First-principles data

Task: estimate the HISS result for ordered W0.25Mo0.75S2 (P-6m2) (+2.25% shear deformation between [1-100] and [0001]).
Answer: computed band-gap energy 1.4 eV

Task: estimate the r²SCAN result for Pb2CdS2Se (Cm).
Answer: computed band-gap energy 1.1 eV